With PBEsol, we obtain for In<sub>5</sub>P<sub>3</sub>Sb<sub>2</sub> (space group I-4m2) a Hill-averaged shear modulus G<sub>H</sub> of 25.49 GPa, an aggregate Young's modulus Y (VRH) of 66.26 GPa, a C11 of 94.95 GPa, a C12 of 28.22 GPa, a C13 of 43.57 GPa and a C33 of 75.57 GPa.